Within r2SCAN meta-GGA, RbBiBe2F8 (R32) is found to have a conventional cell volume (hexagonal axes) of 533.9 Å³, a number of formula units Z of 3 and a volume per atom of 14.83 Å³.
Within r2SCAN+D3(BJ), ordered Ba0.8Sr0.2Te (R-3m, No. 166) is found to have a cell volume V (hexagonal axes, 30 atoms) of 1258 Å³.